r²SCAN+rVV10 gives C14H16N2OS (space group P21) a field gradient Vzz (O) of 20.1 ×10²¹ V/m², a field gradient's asymmetry (O) of 0.89, a quadrupole coupling size (O) of 12.4 MHz, a highest NQR line (O) of 3.35 MHz, a field gradient Vzz (S) of 15.1 ×10²¹ V/m² and a field gradient's asymmetry (S) of 0.41.

r²SCAN predicts that Y6BiP2S3 (space group C2/m) has a field gradient Vzz (Bi) of -3.45 ×10²¹ V/m², a field gradient's asymmetry (Bi) of 0.16, a quadrupole coupling size (Bi) of 35.2 MHz, a highest NQR line (Bi) of 5.85 MHz, a field gradient Vzz (P) of 0.74 ×10²¹ V/m² and a field gradient's asymmetry (P) of 0.26.

r²SCAN+rVV10 gives CaSn2As2 (space group R-3m) a field gradient Vzz (Ca) of 0.34 ×10²¹ V/m², a field gradient's asymmetry (Ca) of 0.00, a quadrupole coupling size (Ca) of 0.336 MHz, a highest NQR line (Ca) of 0.072 MHz, a field gradient Vzz (Sn) of -6.98 ×10²¹ V/m² and a field gradient's asymmetry (Sn) of 0.00.

r²SCAN+rVV10 gives C7H7NO5U (space group P-1) a field gradient Vzz (N) of -6.80 ×10²¹ V/m², a field gradient's asymmetry (N) of 0.08, a quadrupole coupling size (N) of 3.36 MHz, a highest NQR line (N) of 2.59 MHz, a field gradient Vzz (U) of 99.1 ×10²¹ V/m² and a field gradient's asymmetry (U) of 0.03.

r²SCAN predicts that K2MgBe2Se4 (space group C2/m) has a field gradient Vzz (K) of -1.19 ×10²¹ V/m², a field gradient's asymmetry (K) of 0.19, a quadrupole coupling size (K) of 1.73 MHz, a highest NQR line (K) of 0.872 MHz, a field gradient Vzz (Mg) of 2.28 ×10²¹ V/m² and a field gradient's asymmetry (Mg) of 0.01.

r²SCAN gives Ca2Pt6Ge3 (space group P-62m) a field gradient Vzz (Ca) of 2.15 ×10²¹ V/m², a field gradient's asymmetry (Ca) of 0.00, a quadrupole coupling size (Ca) of 2.12 MHz, a highest NQR line (Ca) of 0.454 MHz, a field gradient Vzz (Ge) of 9.08 ×10²¹ V/m² and a field gradient's asymmetry (Ge) of 0.70.

r²SCAN gives La3Pd6Al2 (space group Im-3m) a field gradient Vzz (La) of 14.6 ×10²¹ V/m², a field gradient's asymmetry (La) of 0.00, a quadrupole coupling size (La) of 72.5 MHz, a highest NQR line (La) of 15.5 MHz, a field gradient Vzz (Pd) of 11.0 ×10²¹ V/m² and a field gradient's asymmetry (Pd) of 0.68.

r²SCAN+rVV10 gives C8H16LiNO (space group P-1) a field gradient Vzz (Li) of -0.148 ×10²¹ V/m², a field gradient's asymmetry (Li) of 0.59, a quadrupole coupling size (Li) of 0.143 MHz, a highest NQR line (Li) of 0.076 MHz, a field gradient Vzz (O) of -18.4 ×10²¹ V/m² and a field gradient's asymmetry (O) of 0.87.

r²SCAN gives Zr3Rh2CuAl3 (space group P-62m) a field gradient Vzz (Cu) of 3.69 ×10²¹ V/m², a field gradient's asymmetry (Cu) of 0.00, a quadrupole coupling size (Cu) of 19.6 MHz, a highest NQR line (Cu) of 9.82 MHz, a field gradient Vzz (Al) of 1.53 ×10²¹ V/m² and a field gradient's asymmetry (Al) of 0.94.

r²SCAN predicts that C14 TaCo2 (space group P63/mmc) has a field gradient Vzz (Ta) of -2.61 ×10²¹ V/m², a field gradient's asymmetry (Ta) of 0.00, a quadrupole coupling size (Ta) of 200 MHz and a highest NQR line (Ta) of 42.9 MHz.

r²SCAN gives Cu3TaS4 (space group Pmn21) a field gradient Vzz (Ta) of 1.85 ×10²¹ V/m², a field gradient's asymmetry (Ta) of 0.02, a quadrupole coupling size (Ta) of 142 MHz and a highest NQR line (Ta) of 30.4 MHz.

r²SCAN gives Zr6CrAl2 (space group P-62m) a field gradient Vzz (Cr) of 4.57 ×10²¹ V/m², a field gradient's asymmetry (Cr) of 0.11, a quadrupole coupling size (Cr) of 16.6 MHz, a highest NQR line (Cr) of 8.30 MHz, a field gradient Vzz (Al) of 3.20 ×10²¹ V/m² and a field gradient's asymmetry (Al) of 0.02.

r²SCAN predicts that YTi2Zn9 (space group R-3m) has a field gradient Vzz (Y) of 0.50 ×10²¹ V/m², a field gradient's asymmetry (Y) of 0.00, a field gradient Vzz (Ti) of 0.26 ×10²¹ V/m², a field gradient's asymmetry (Ti) of 0.00, a quadrupole coupling size (Ti) of 1.53 MHz and a highest NQR line (Ti) of 0.328 MHz.

r²SCAN gives ZnPdGaO4 (space group C2/m) a field gradient Vzz (Zn) of -2.28 ×10²¹ V/m², a field gradient's asymmetry (Zn) of 0.69, a quadrupole coupling size (Zn) of 6.72 MHz and a highest NQR line (Zn) of 1.87 MHz.

r²SCAN predicts that LaY2MgAu4 (space group R-3m) has a field gradient Vzz (Mg) of -0.69 ×10²¹ V/m², a field gradient's asymmetry (Mg) of 0.00, a quadrupole coupling size (Mg) of 3.32 MHz and a highest NQR line (Mg) of 0.996 MHz.

r²SCAN predicts that SrPt2Si2 (space group P4/nmm) has a field gradient Vzz (Sr) of 2.02 ×10²¹ V/m², a field gradient's asymmetry (Sr) of 0.00, a quadrupole coupling size (Sr) of 14.9 MHz and a highest NQR line (Sr) of 2.48 MHz.

r²SCAN gives Rb2LiCuH4 (space group Fddd) a field gradient Vzz (Rb) of -4.83 ×10²¹ V/m², a field gradient's asymmetry (Rb) of 0.90, a quadrupole coupling size (Rb) of 15.6 MHz, a highest NQR line (Rb) of 8.79 MHz, a field gradient Vzz (Li) of -0.26 ×10²¹ V/m² and a field gradient's asymmetry (Li) of 0.07.

r²SCAN gives Ti2FePd (space group P4/mmm) a field gradient Vzz (Pd) of -5.11 ×10²¹ V/m², a field gradient's asymmetry (Pd) of 0.00, a quadrupole coupling size (Pd) of 81.6 MHz and a highest NQR line (Pd) of 24.5 MHz.

r²SCAN predicts that PbTh(AsO4)2 (space group C2/m) has a field gradient Vzz (As) of -7.98 ×10²¹ V/m², a field gradient's asymmetry (As) of 0.35, a quadrupole coupling size (As) of 60.0 MHz and a highest NQR line (As) of 30.6 MHz.

r²SCAN predicts that PdBr3F (space group C2/m) has a field gradient Vzz (F) of 22.9 ×10²¹ V/m² and a field gradient's asymmetry (F) of 0.03.

r²SCAN predicts that Ag9In2Bi (space group P4/mmm) has a field gradient Vzz (In) of -1.80 ×10²¹ V/m², a field gradient's asymmetry (In) of 0.00, a quadrupole coupling size (In) of 33.6 MHz, a highest NQR line (In) of 5.59 MHz, a field gradient Vzz (Bi) of 14.2 ×10²¹ V/m² and a field gradient's asymmetry (Bi) of 0.00.

r²SCAN+U predicts that Mn2F5 (space group C2/c) has a field gradient Vzz (Mn) of -1.63 ×10²¹ V/m², a field gradient's asymmetry (Mn) of 0.26, a quadrupole coupling size (Mn) of 13.0 MHz and a highest NQR line (Mn) of 3.85 MHz.

r²SCAN predicts that HfZrPd4Zn2 (space group P4/mmm) has a field gradient Vzz (Hf) of 0.81 ×10²¹ V/m², a field gradient's asymmetry (Hf) of 0.00, a quadrupole coupling size (Hf) of 66.2 MHz, a highest NQR line (Hf) of 14.2 MHz, a field gradient Vzz (Zr) of 0.06 ×10²¹ V/m² and a field gradient's asymmetry (Zr) of 0.00.

r²SCAN predicts that HfZrCoSi2 (space group C2/m) has a field gradient Vzz (Hf) of 6.66 ×10²¹ V/m², a field gradient's asymmetry (Hf) of 0.11, a quadrupole coupling size (Hf) of 543 MHz, a highest NQR line (Hf) of 116 MHz, a field gradient Vzz (Zr) of 4.42 ×10²¹ V/m² and a field gradient's asymmetry (Zr) of 0.68.